| crystal | space group | case | functional | result |
|---|---|---|---|---|
| CaMnRuGe2 | I-4m2 | spins parallel | DFT-PBEsol | lattice parameter a 4.011 angstrom; c-axis length 10.73 angstrom; density ρ 6.568 g cm⁻³; nearest-neighbor distance averaged over all atoms 2.571 angstrom |
| BaNiBiAs | P4/nmm | - | r2SCAN+rVV10 | bare Drude plasma energy 4.79 eV; lowest principal unscreened plasma frequency 1.05 eV; energy of the lowest plasmon mode 11.99 eV; plasmonic figure of merit −ε′/ε″ at 633 nm 0.73; opaque-surface solar absorptance α_sol 41 % |
| ordered Cd0.25Zn0.75Se | P-4m2 | - | DFT-HSE06 | average volume per atom 25 Å³ per atom |
| LiCoGe | P4/nmm | - | DFT-r2SCAN | 3d-projected electron count per Co site in the occupied bands 8.0; Co 3d-band center vs. EF (occupied states) -1.52 eV; 4s-projected electron count per Ge site in the occupied bands 1.5; Ge 4s-band center vs. EF (occupied states) -8.66 eV; 4p-projected electron count per Ge site in the occupied bands 3.2; Ge 4p-band center vs. EF (occupied states) -2.86 eV |
| MnPd12Cu3 | P4/mmm | - | DFT-r2SCAN | elastic modulus c11 214 GPa; elastic modulus c12 152 GPa; elastic modulus c13 156 GPa; elastic modulus c33 215 GPa; elastic modulus c44 78.6 GPa; elastic modulus c66 74.2 GPa |
| TiIrTe4 | P2/m | - | r2SCAN+rVV10 | nearest-neighbour Ir–Te distance 2.67 angstrom; nearest-neighbour Ti–Te distance 2.73 angstrom |
| NiGe on CdTe(001) | - | - | DFT-r2SCAN | energy per unit interface area 1.15 J/m² |
| VPd6Zn | P4/mmm | - | DFT-r2SCAN | incompressibility 179 GPa |